First-principles data

Formula & Space group & Method & Result \\
\hline
InAg2LiCl6 & R3 & r2SCAN & electric field gradient Vzz at Li 0.006 ×10²¹ V/m²; lithium electric field gradient (EFG) asymmetry parameter 0.00; magnitude of CQ(Li) 0.0056 MHz; highest Li NQR frequency 0.0028 MHz; electric field gradient Vzz at In 0.119 ×10²¹ V/m²; indium electric field gradient (EFG) asymmetry parameter 0.00 \\
GaCuRh2Sc4 & R-3m & r2SCAN & electric field gradient Vzz at Ga 0.01 ×10²¹ V/m² \\
GaRhCaSr & R3m & r²SCAN+rVV10 & electric field gradient Vzz at Sr -2.05 ×10²¹ V/m²; strontium electric field gradient (EFG) asymmetry parameter 0.00; magnitude of CQ(Sr) 15.2 MHz; highest Sr NQR frequency 2.53 MHz; electric field gradient Vzz at Ca 0.01 ×10²¹ V/m²; electric field gradient Vzz at Rh 3.41 ×10²¹ V/m² \\
Zr3O2 & R-3c & r2SCAN & electric field gradient Vzz at Zr 5.01 ×10²¹ V/m²; zirconium electric field gradient (EFG) asymmetry parameter 0.11; magnitude of CQ(Zr) 21.3 MHz; highest Zr NQR frequency 6.38 MHz; electric field gradient Vzz at O -1.42 ×10²¹ V/m²; oxygen electric field gradient (EFG) asymmetry parameter 0.00 \\
Mg2BiH & Pnma & r2SCAN & electric field gradient Vzz at Bi -8.21 ×10²¹ V/m²; bismuth electric field gradient (EFG) asymmetry parameter 0.17; magnitude of CQ(Bi) 83.8 MHz; highest Bi NQR frequency 13.9 MHz; electric field gradient Vzz at H -0.50 ×10²¹ V/m²; hydrogen electric field gradient (EFG) asymmetry parameter 0.27 \\
CuTh2Si3 & P-6m2 & r2SCAN & electric field gradient Vzz at Th -2.09 ×10²¹ V/m²; thorium electric field gradient (EFG) asymmetry parameter 0.00; magnitude of CQ(Th) 157 MHz; highest Th NQR frequency 47.2 MHz; electric field gradient Vzz at Cu 4.34 ×10²¹ V/m²; copper electric field gradient (EFG) asymmetry parameter 0.00 \\
Sc3ON2 & Immm & r2SCAN & electric field gradient Vzz at O 0.45 ×10²¹ V/m²; oxygen electric field gradient (EFG) asymmetry parameter 0.54; magnitude of CQ(O) 0.277 MHz; highest O NQR frequency 0.079 MHz; electric field gradient Vzz at N -0.25 ×10²¹ V/m²; nitrogen electric field gradient (EFG) asymmetry parameter 0.82 \\
NpCo2Rb2S4 & C2/m & r2SCAN & electric field gradient Vzz at Rb -3.71 ×10²¹ V/m²; rubidium electric field gradient (EFG) asymmetry parameter 0.16; magnitude of CQ(Rb) 12.0 MHz; highest Rb NQR frequency 6.02 MHz; electric field gradient Vzz at Co -5.42 ×10²¹ V/m²; cobalt electric field gradient (EFG) asymmetry parameter 0.04 \\